First-principles data

At the r²SCAN level, Y2TeO6 (P212121) shows a modulus of rigidity (G) of 67.5 GPa, a Young's modulus of elasticity of 175 GPa, a ν of 0.29, a density of 5.61 g cm⁻³, a B of 141 GPa and a universal anisotropy index A^U of 0.04.
At the r²SCAN level, Y₂IrCuGa₄ (Amm2) shows an imaginary part of the interband dielectric function at 0.5 eV of 43, an imaginary part of the interband dielectric function at 0.75 eV of 29, an imaginary part of the interband dielectric function at 1 eV of 25, an imaginary part of the interband dielectric function at 1.25 eV of 28, an imaginary part of the interband dielectric function at 1.5 eV of 23 and an imaginary part of the interband dielectric function at 2 eV of 21.
At the r²SCAN+rVV10 shifted to the HSE06 gap level, Cd₂AsBr (I4̄2d) shows a refractive index for 589 nm light polarised normal to the c axis of 2.73 and a refractive index at 589 nm for light polarized along c of 2.93.
At the r²SCAN+rVV10 with HSE06 band edges level, MgCd2Te3 (Cc) shows a p-type pinning level above the valence band edge of 0.05 eV and an EC − EF at the n-type dopability limit of -0.02 eV.